Within r2SCAN+U, the barium calcium manganese oxide BaCaMn2O5 (P4/mmm, tetragonal) is found to have a net magnetic moment of 0.00 μB/formula unit.

Within r2SCAN, the vanadium indium fluoride VIn2F4 (I4/mmm, tetragonal) (remark: other calculations of this phase find no net moment) is found to have a net magnetic moment of 2.06 μB/formula unit.

intermetallic RuCo5 (P2/m, monoclinic) was studied in PBE (remark: another spin order may be lower), where its total magnetization equals 8.37 μB per formula unit.

the hafnium zirconium vanadium selenide HfZrV2Se8 (P2/m, monoclinic) was studied in rev-vdW-DF2 (remark: another spin order may be lower), where its magnetic moment equals 2.16 μB per formula unit.